First-principles data

| Compound | Space group | Method | Absolute value of the nuclear quadrupole coupling constant of manganese [MHz] | Highest Mn NQR frequency [MHz] | Electric field gradient (EFG) Vzz at arsenic nuclei [×10²¹ V/m²] | (Vxx − Vyy)/Vzz at the As site | Absolute value of the nuclear quadrupole coupling constant of arsenic [MHz] | Highest As NQR frequency [MHz] |
|---|---|---|---|---|---|---|---|---|
| MnCsAs | P4/nmm, No. 129 | r2SCAN+rVV10 | 20.2 | 6.06 | -0.20 | 0.00 | 1.53 | 0.763 |